Crystal & Symmetry & System & Functional & Remark & Result & expt. \\
\hline
tetragonal NaMgAs(001) covered by cubic KMgF3(100) & - & - & r2SCAN+rVV10 with HSE06 band edges & - & valence band step from NaMgAs to KMgF3 -6.49 eV; conduction band step from NaMgAs to KMgF3 1.55 eV & - \\
tetragonal CaF8LuNa2 & I-4m2, tetragonal & - & DFT-HSE06 & - & computed VBM–CBM gap 0.00 eV & - \\
orthorhombic As7SbSc6Y2 & Imm2, orthorhombic & - & MS-B86bl & - & atomic volume 22.4 Å³/atom & - \\
P-4m2 AlInP2(100) [zincblende (110)] on P63mc InN(11-20) & - & - & r2SCAN+rVV10 with HSE06 band edges & - & valence band step from InN to AlInP2 0.99 eV; conduction band step from InN to AlInP2 2.49 eV & - \\
Y2NiPtO6 & P21/c & - & r2SCAN+U & - & nearest-neighbour bond length d(Pt–O) 2.02 Å; nearest-neighbour bond length d(Ni–O) 2.04 Å; nearest-neighbour bond length d(Y–O) 2.23 Å & - \\
tetragonal GeHgTe4Tl2 & I-42m, tetragonal & electron transport & r2SCAN+SOC & The undoped crystal's own electrons and holes change the coefficient by 10 μV/K or more up to 10¹⁸ per cm³ at 300 K, up to 10¹⁹ at 600 K and up to 10²⁰ at 900 K, and the second set's often at heavier doping and lower temperature too. Those values hang on the gap, and on giving electrons and holes the same relaxation time. r2SCAN usually makes a gap too narrow. HSE06 gives these bands a gap of 0.32 eV & peak relaxation-time-normalized power factor at 300 K 8.6 ×10¹⁰ W/(m K² s); peak relaxation-time-normalized power factor at 600 K 25 ×10¹⁰ W/(m K² s); peak relaxation-time-normalized power factor at 900 K 42 ×10¹⁰ W/(m K² s) & - \\
orthorhombic Ag4Mg4Y3 & Immm, orthorhombic & - & DFT-r2SCAN & - & second-order elastic constant C44 7.0 GPa; second-order elastic constant C55 18.1 GPa; second-order elastic constant C66 40.5 GPa & - \\
tetragonal Be5P8Zn7 & P-4m2, tetragonal & - & DFT-r2SCAN & - & ρ 3.86 g/cm^3; energy of cohesion 3.08 eV atom⁻¹ & - \\
BiZnO2Cl & P21/m & (100) surface & r2SCAN+rVV10 & - & specific surface energy 0.37 J m⁻² & - \\
Co3Ni4 & I4/mmm & - & DFT-r2SCAN & - & imaginary dielectric function ε2 (interband only) at 0.5 eV 66; imaginary dielectric function ε2 (interband only) at 0.75 eV 56; imaginary dielectric function ε2 (interband only) at 1 eV 36; imaginary dielectric function ε2 (interband only) at 1.25 eV 28; imaginary dielectric function ε2 (interband only) at 1.5 eV 24; imaginary dielectric function ε2 (interband only) at 2 eV 21 & - \\
monoclinic O19Re4Sr7 & C2/m, monoclinic & - & r2SCAN shifted to the HSE06 gap & - & refractive index n for 589 nm light polarised nearly perpendicular to (010) 0.46; refractive index at 589 nm in a direction 3° from the a axis 1.35; refractive index (589 nm, nearly ⊥ ab plane) 0.68 & - \\
trigonal CrMo2O8Rb & P-3m1, trigonal & - & r2SCAN+U & - & energy above hull (E_hull) 0.0 meV/atom; ρ 3.67 g/cm^3 & - \\
trigonal BCoH2O6P & P3_121, trigonal & - & r2SCAN+U shifted to the HSE06 gap & - & static index of refraction (electronic only) 1.64; high-frequency dielectric constant 2.68; real part of the complex refractive index at 589 nm 1.65; long-wavelength birefringence 0.031; birefringence at 589 nm 0.032; Abbe coefficient 73 & - \\
monoclinic Ag2Cl6HgK2 & C2/m, monoclinic & - & r2SCAN+rVV10 shifted to the HSE06 gap & - & static index of refraction (electronic only) 1.83; high-frequency dielectric constant 3.35; real part of the complex refractive index at 589 nm 1.88; long-wavelength birefringence 0.047; birefringence at 589 nm 0.035; Abbe coefficient 23 & - \\
cubic AlAs(111)B covered by monoclinic PrNbO4(22-1), coincidence cell 2 & - & - & r2SCAN+rVV10 & - & ideal work of separation 1.38 J m⁻²; d_min (film–substrate) 1.75 Å; interface dipole -1.18 eV & - \\
ZnVF5 & C2/c & - & r2SCAN+U & - & energy above hull (E_hull) 35 meV/atom; ρ 4.02 g/cm^3 & - \\
IrCo5Al2 & Amm2 & - & DFT-PBEsol & - & average DOS within approximately ±0.2 eV of the Fermi level 1.300 states/eV per atom; spin polarization P close to the Fermi level -70.75 %; maximum site-projected spin moment 1.419 μB & - \\
Nb2MoB6 & P6/mmm & - & DFT-r2SCAN & - & EFG tensor eigenvalue Vzz for Nb 4.95 ×10²¹ V/m²; Nb quadrupolar asymmetry parameter ηQ 0.01; Nb quadrupolar coupling constant CQ (absolute value) 38.3 MHz; highest Nb NQR frequency 6.39 MHz; EFG tensor eigenvalue Vzz for Mo 1.80 ×10²¹ V/m²; Mo quadrupolar asymmetry parameter ηQ 0.08 & - \\
(001)-oriented orthorhombic CoMoNi2 surface & Cmcm, orthorhombic & 4.1 Å thick layer & DFT-r2SCAN & - & specific surface energy 2.41 J m⁻² & - \\
cubic calcium nitride & - & nonmagnetic calculation & DFT-r2SCAN & - & computed smallest direct gap 1.57 eV & Ca3N2 (α, anti-bixbyite, Ia-3): band gap = 1.55 eV \\
(10-14)-oriented rhombohedral La2NiO6Os surface & R-3, rhombohedral & - & DFT-r2SCAN & - & E_vac − E_VBM 4.48 eV & - \\
orthorhombic MgO4Zn3 & Cmmm, orthorhombic & - & DFT-PBEsol & - & lowest optical phonon frequency at Γ (imaginary shown as negative) 134.0 1/cm; directionally averaged lattice thermal conductivity κL at 300 K 8.978 W/m·K; mean κ_lat of the monoisotopic crystal at T = 300 K 9.073 W/m·K & - \\
monoclinic Cl6SnTiTl & C2/c, monoclinic & - & r2SCAN+U+rVV10 shifted to the HSE06 gap & - & computed onset energy in excess of the band gap Eg 0.16 eV; photon energy hν at the 10 per micron onset of direct absorption 3.50 eV; 589 nm absorption coefficient due to k-conserving transitions 0.00 per μm; ideal PCE at 0.5 μm absorber thickness (direct transitions only) 6.6 % & - \\
rhombohedral AlMg2Rh5V2 & R-3m, rhombohedral & double counting: fixed, bands: r2scan, kelvin: 600 & r2SCAN+DMFT at 600 K with a fixed double counting & - & smaller of the magnetic-ion shares of the valence and conduction band edge states in DMFT, taken as 0 when no gap exists or a wide band sets it 0.00 % & - \\